Computed values

Crystal; Symmetry; Functional; Remark; Photon energy at which the direct absorption coefficient reaches 1 μm⁻¹ [eV]; Computed energy difference ΔE (absorption onset minus band gap) [eV]; Photon energy at which the direct absorption coefficient reaches 10 μm⁻¹ [eV]; α_dir(589 nm) [per μm]; Ideal PCE at 0.5 μm absorber thickness (direct transitions only) [%]
potassium barium iron oxide (K2BaFeO4); I-4; r2SCAN+U shifted to the HSE06 gap; -; 3.15; 0.06; 3.26; 0.00; 3.1
barium cerate; Imma; r2SCAN shifted to the HSE06 gap; -; 4.46; 0.34; 4.65; 0.00; 0.0
C16H13Br2NO; P21/m; r2SCAN+rVV10 shifted to the HSE06 gap; -; 3.02; 0.08; 3.17; 0.00; 4.3
cesium potassium tin fluoride (Cs2KSn2F7); C2/m; r2SCAN shifted to the HSE06 gap; -; 4.52; 0.25; 4.86; 0.00; 0.0
t-sodium thioantimonate; -; r2SCAN shifted to the HSE06 gap; -; 3.52; 0.40; 3.75; 0.00; 1.5
C8H13ClN2O4Pd; P2_1/m; r2SCAN+rVV10 shifted to the HSE06 gap; -; 5.42; 0.00; 5.88; 0.00; 0.0
sodium thallium zinc chloride (NaTlZnCl4); P2_1/m; r2SCAN+rVV10 shifted to the HSE06 gap; -; 5.43; 0.19; 5.64; 0.00; 0.0
C4H5CuN2S3; P2_1/c; r2SCAN+rVV10 shifted to the HSE06 gap; -; 2.97; 0.06; 3.19; 0.00; 4.9
C4H10NO5P; P-1; r2SCAN+rVV10 shifted to the HSE06 gap; -; 7.81; 0.02; 7.83; 0.00; 0.0
C8H26Br6O4S4Te; P-1; r2SCAN+rVV10 shifted to the HSE06 gap; -; 3.42; 0.06; 3.44; 0.00; 1.6
Ruddlesden-Popper Mn2K3F7; -; r2SCAN+U shifted to the HSE06 gap; -; 6.53; 1.55; 7.71; 0.00; 0.0
C12H10MnN4O10; C2/c; r2SCAN+rVV10 shifted to the HSE06 gap; -; 3.14; 0.29; 4.54; 0.00; 2.3
rubidium lead lanthanum chloride (RbPbLaCl6); P-31c; r2SCAN+rVV10 shifted to the HSE06 gap; -; 5.79; 0.07; 5.88; 0.00; 0.0
Ca4Ni3CoSi8O24; P2; r2SCAN+U shifted to the HSE06 gap; -; 5.25; 0.38; 6.94; 0.00; 0.0
rubidium cerium promethium sulfide (Rb3CePm2S6); C2/m; r2SCAN+rVV10 shifted to the HSE06 gap; 4f levels left out; 3.14; 0.25; 5.31; 0.00; 2.9
C20H18S2; Cmc2_1; r2SCAN+rVV10 shifted to the HSE06 gap; -; 4.28; 0.11; 4.38; 0.00; 0.0
Ba2SrFe2O6; I4/mmm; r2SCAN+U shifted to the HSE06 gap; -; 3.86; 0.54; 4.04; 0.00; 0.2
Li2MgH4; Pbam; r2SCAN shifted to the HSE06 gap; -; 5.39; 0.83; 5.76; 0.00; 0.0
strontium molybdate; C2/m; r2SCAN shifted to the HSE06 gap; -; 5.87; 0.23; 5.99; 0.00; 0.0
Li6I5Br; C2/m; r2SCAN shifted to the HSE06 gap + SOC; -; 5.21; 0.39; 5.61; 0.00; 0.0
PaCl4; I41/amd; r2SCAN+rVV10 shifted to the HSE06 gap; -; 3.41; 0.37; 5.68; 0.00; 1.4
BaCs2P2O7; P2_1/c; r2SCAN shifted to the HSE06 gap; -; 7.36; 0.89; 7.90; 0.00; 0.0
PtGeO4; C2/m; r2SCAN+rVV10 shifted to the HSE06 gap; -; 4.18; 0.64; 4.40; 0.00; 0.0
MgTeCl6; C2/m; r2SCAN+rVV10 shifted to the HSE06 gap; -; 3.69; 0.46; 3.77; 0.00; 0.5